Computed values

* ordered Cd0.5Zn0.5Te (space group R3m): PBE calculated min. direct gap 0.656 eV